Task: estimate the r2SCAN+rVV10, from the optical spectrum result for Ba6 Bi3 F8 Sr1 (space group #123).
Answer: ħω_p (Drude) 3.57 eV

Task: estimate the r2SCAN+rVV10, from the optical spectrum result for In2 Sc3 Te6 (space group #12).
Answer: ħω_p (Drude) 2.10 eV

Task: estimate the r2SCAN, from the optical spectrum result for Ga3 La2 Pd5 (space group #115).
Answer: ħω_p (Drude) 3.70 eV